{"compound": "GaIrO7Sr3", "space_group": "#8", "method": "r2SCAN meta-GGA", "E above hull [meV per atom]": 55, "E_coh per atom [eV atom⁻¹]": 5.20, "DOS at the Fermi level [per eV per atom]": 0.28, "band-structure Sommerfeld coefficient γ_band [mJ/(mol K²)]": 7.9, "density ρ [g cm⁻³]": 6.69, "SOC-corrected formation energy [eV atom⁻¹]": -2.281}
{"compound": "NiPt2Zn(100)", "space_group": "#139", "system": "slab thickness = 5.8 Å", "method": "PBEsol+DMFT", "linear specific heat coefficient γ [mJ/(mol K²)]": 22.332}
{"compound": "CoSn", "space_group": "#11", "system": "with the lattice vectors of AuSn", "method": "PBEsol+DMFT", "linear specific heat coefficient γ [mJ/(mol K²)]": 25.10}
{"compound": "La2Pd6Sb3", "space_group": "P-62m", "method": "r2SCAN meta-GGA", "E above hull [meV per atom]": 76, "E_coh per atom [eV atom⁻¹]": 4.46, "DOS at the Fermi level [per eV per atom]": 0.35, "band-structure Sommerfeld coefficient γ_band [mJ/(mol K²)]": 9.1, "density ρ [g cm⁻³]": 8.88, "SOC-corrected formation energy [eV atom⁻¹]": -0.808}
{"compound": "LaMnNi2", "space_group": "#166", "method": "r2SCAN meta-GGA", "E above hull [meV per atom]": 28, "E_coh per atom [eV atom⁻¹]": 4.37, "DOS at the Fermi level [per eV per atom]": 0.56, "band-structure Sommerfeld coefficient γ_band [mJ/(mol K²)]": 5.32, "density ρ [g cm⁻³]": 7.01}
{"compound": "IrSr2", "space_group": "#225", "method": "r2SCAN meta-GGA", "softest optical mode frequency at q = 0 (negative if unstable) [cm^-1]": 105.7, "coefficient of linear expansion at 300 K averaged over the three principal axes [×10⁻⁶ K⁻¹]": 14.63, "overall Grueneisen parameter (T = 300 K)": 1.377, "isobaric heat capacity at 300 K [J/(mol K)]": 76.47, "entropy at 298.15 K [J/(mol K)]": 143.76}
{"compound": "amorphous Hf58Si24La18 oxide", "method": "r²SCAN+rVV10", "remark": "a learned potential made the glass", "vibrational entropy S_vib at 300 K [k_B per atom]": 2.39, "zero-point vibrational energy (ZPVE) [meV per atom]": 73.6}
{"compound": "CrRu", "space_group": "#65", "method": "r2SCAN meta-GGA", "E above hull [meV per atom]": 136, "E_coh per atom [eV atom⁻¹]": 4.76, "DOS at the Fermi level [per eV per atom]": 0.75, "band-structure Sommerfeld coefficient γ_band [mJ/(mol K²)]": 3.52, "density ρ [g cm⁻³]": 9.78}
{"compound": "Co3Ge5Sm2", "space_group": "#72", "method": "r2SCAN meta-GGA", "E above hull [meV per atom]": 0.0, "DOS at the Fermi level [per eV per atom]": 0.49, "band-structure Sommerfeld coefficient γ_band [mJ/(mol K²)]": 11.6, "density ρ [g cm⁻³]": 8.45, "total mag. moment w/o 4f contribution [μB per formula unit]": 0.92}
{"compound": "ordered MgS0.25Se0.5Te0.25", "space_group": "#115", "method": "DFT (PBEsol)", "softest optical mode frequency at q = 0 (negative if unstable) [cm^-1]": 47.08, "average electronic part of the relative permittivity": 4.899, "coefficient of linear expansion at 300 K averaged over the three principal axes [×10⁻⁶ K⁻¹]": 4.607, "overall Grueneisen parameter (T = 300 K)": 0.453, "isobaric heat capacity at 300 K [J/(mol K)]": 45.90, "entropy at 298.15 K [J/(mol K)]": 65.66}
{"compound": "Al3BaPd2", "space_group": "#63", "method": "r2SCAN meta-GGA", "E above hull [meV per atom]": 0.0, "E_coh per atom [eV atom⁻¹]": 4.24, "DOS at the Fermi level [per eV per atom]": 0.40, "band-structure Sommerfeld coefficient γ_band [mJ/(mol K²)]": 5.70, "density ρ [g cm⁻³]": 5.90}
{"compound": "Ni2TaV5", "space_group": "#115", "method": "PBEsol+DMFT", "linear specific heat coefficient γ [mJ/(mol K²)]": 35.392}
{"compound": "melt-quenched amorphous Fe66Co19P15 (at.%)", "method": "r2SCAN meta-GGA", "remark": "a learned potential made the glass", "vibrational entropy S_vib at 300 K [k_B per atom]": 3.49, "zero-point vibrational energy (ZPVE) [meV per atom]": 38.7}
{"compound": "Li2TaO3", "space_group": "Fddd", "method": "r2SCAN meta-GGA", "heat capacity at constant volume (50 K) [J/(mol K)]": 13.2, "heat capacity at constant volume (100 K) [J/(mol K)]": 41.4, "heat capacity at constant volume (200 K) [J/(mol K)]": 89.4, "heat capacity at constant volume (298 K) [J/(mol K)]": 114.6, "heat capacity at constant volume (600 K) [J/(mol K)]": 139.2, "heat capacity at constant volume (1000 K) [J/(mol K)]": 145.8}
{"compound": "Co5RuTe12", "space_group": "#12", "method": "r²SCAN+rVV10", "E above hull [meV per atom]": 87, "E_coh per atom [eV atom⁻¹]": 3.57, "DOS at the Fermi level [per eV per atom]": 0.51, "band-structure Sommerfeld coefficient γ_band [mJ/(mol K²)]": 21.8, "density ρ [g cm⁻³]": 7.63, "SOC-corrected formation energy [eV atom⁻¹]": -0.139}
{"compound": "AgCuY2", "space_group": "#225", "method": "r2SCAN meta-GGA", "E above hull [meV per atom]": 29, "E_coh per atom [eV atom⁻¹]": 4.00, "DOS at the Fermi level [per eV per atom]": 0.56, "band-structure Sommerfeld coefficient γ_band [mJ/(mol K²)]": 5.28, "density ρ [g cm⁻³]": 6.48}
{"compound": "As2SiZn", "space_group": "#160", "measured": "As2SiZn (I-42d): standard entropy = 129 J/(mol K) (298 K, integrated from measured Cp, low-temperature calorimetry)", "method": "r2SCAN meta-GGA", "phonon entropy at 50 K [J/(mol K)]": 15.2, "phonon entropy at 100 K [J/(mol K)]": 42.4, "phonon entropy at 200 K [J/(mol K)]": 90.0, "phonon entropy at 298 K [J/(mol K)]": 124.8, "phonon entropy at 600 K [J/(mol K)]": 190.8, "phonon entropy at 1000 K [J/(mol K)]": 241.2}
{"compound": "RuScSn5", "space_group": "#123", "method": "PBEsol+DMFT", "linear specific heat coefficient γ [mJ/(mol K²)]": 8.897}
{"compound": "CN2VW2(11-20)", "space_group": "#187", "system": "slab thickness = 4.3 Å", "method": "PBEsol+DMFT", "linear specific heat coefficient γ [mJ/(mol K²)]": 11.682}
{"compound": "AlB2-type B2Sc", "measured": "linear thermal expansion coefficient = 7.1 10⁻⁶/K (293 to 873 K, average over directions)", "method": "PET-OMAD-S (machine-learned potential)", "coefficient of linear expansion at 300 K averaged over the three principal axes [×10⁻⁶ K⁻¹]": 5.360, "overall Grueneisen parameter (T = 300 K)": 1.020, "isobaric heat capacity at 300 K [J/(mol K)]": 49.41, "entropy at 298.15 K [J/(mol K)]": 34.65}
{"compound": "CoHf6Se2", "space_group": "#189", "method": "PBEsol+DMFT", "linear specific heat coefficient γ [mJ/(mol K²)]": 11.547}
{"compound": "AlMnPd6", "space_group": "#123", "method": "r2SCAN meta-GGA", "E above hull [meV per atom]": 27, "E_coh per atom [eV atom⁻¹]": 4.41, "DOS at the Fermi level [per eV per atom]": 0.80, "band-structure Sommerfeld coefficient γ_band [mJ/(mol K²)]": 15.12, "density ρ [g cm⁻³]": 10.2}
{"compound": "Al3Sc2W", "space_group": "#194", "method": "r2SCAN meta-GGA", "E above hull [meV per atom]": 79, "E_coh per atom [eV atom⁻¹]": 4.81, "DOS at the Fermi level [per eV per atom]": 0.48, "band-structure Sommerfeld coefficient γ_band [mJ/(mol K²)]": 6.84, "density ρ [g cm⁻³]": 5.40, "SOC-corrected formation energy [eV atom⁻¹]": -0.340}
{"compound": "SrMgZn2In", "space_group": "Imm2", "method": "r2SCAN meta-GGA", "E above hull [meV per atom]": 69, "E_coh per atom [eV atom⁻¹]": 2.04, "DOS at the Fermi level [per eV per atom]": 0.47, "band-structure Sommerfeld coefficient γ_band [mJ/(mol K²)]": 5.55, "density ρ [g cm⁻³]": 5.02}